## (103)-oriented Ba$_2$IrO$_4$ surface in I4$_1$/acd, outermost layer BaO$_2$, subsurface Ir
r2SCAN results
site-projected magnetic moment of the outermost Ir atoms: 1.05 Bohr magnetons